Computed values

compound, space group, case, method, remark, mean electron effective mass [electron masses]
Cs2Mn3Te4, "Ibam, No. 72", -, r2SCAN+rVV10, -, 3.00
ZrTiGe2O8, "I-4, No. 82", +2.4% biaxial strain in the (001) plane, optB86b-vdW, doubtful, 7.49